Crystal; Symmetry; Method; Result
Sr3Pa2ZrN6; No. 12; r²SCAN; "L* value 51; a* (CIELAB colour) -3; b* -5; colour coordinate C* (CIELAB) 6"
MgIn2SiN4; No. 14; r²SCAN; E_form -0.7 eV atom⁻¹